According to DFT-PBEsol, BeCdSe2 (space group Cm, no. 8) has a unit cell volume (Z = 4) of 348.6 Å³ and a volume per atom of 21.79 Å³.

At the DFT-r2SCAN level, CaRhAsO6 (space group P-31c, no. 163) shows a unit cell volume (Z = 2) of 218.0 Å³ and a volume per atom of 12.11 Å³.